DFT results

Q: What does PET-OMAD-S (machine-learned potential) give for TaWCO (P3m1)?
A: The unit-cell volume is 49.85 Å³, the number of formula units Z is 1 and the volume per atom is 12.46 Å³.

Q: What does r2SCAN give for Ti5CN4 (R-3m)?
A: The volume of the unit cell (hexagonal axes) is 289.6 Å³ and the number of formula units Z is 3.

Task: estimate the MACE-MPA-0 (machine-learned potential) result for Ba2RuSnO6 (P4/mmm).
Answer: unit cell volume (Z = 1) 141.5 Å³

Q: What does r2SCAN give for CdHgTe2 (R3m)?
A: The volume of the conventional unit cell (hexagonal axes) is 424.5 Å³ and the number of formula units Z is 3.

Q: What does r2SCAN give for Nb2Rh2B3 (Pnma)?
A: The unit-cell volume (28 atoms) is 323.1 Å³ and the volume per atom is 11.54 Å³.

Task: estimate the r²SCAN+U result for Li2MnTiO4 (I-4m2).
Answer: cell volume V (Z = 2) 153.6 Å³

Q: What does PBEsol give for Mg2PCl (P-6m2)?
A: The cell volume (Z = 1) is 89.79 Å³ and the volume per atom is 22.45 Å³.

Task: estimate the r2SCAN result for Ba2La3As4 (R-3m).
Answer: unit cell volume (hexagonal axes) 987.7 Å³, number of formula units Z 3 and volume per atom 36.58 Å³

Q: What does r2SCAN give for Ca3InO (Pm-3m)?
A: The cell volume (5 atoms) is 114.8 Å³.

Q: What does r²SCAN+rVV10 give for CdIn4As4S (R3m)?
A: The cell volume V (hexagonal axes) is 827.4 Å³ and the number of atoms in the cell is 30.

Task: estimate the r²SCAN+U result for Ra2Pu2O7 (Imma).
Answer: unit cell volume 776.2 Å³ and number of atoms in the cell 44

Task: estimate the r2SCAN result for γ-ErH3.
Answer: volume of the unit cell (24 atoms) 217.7 Å³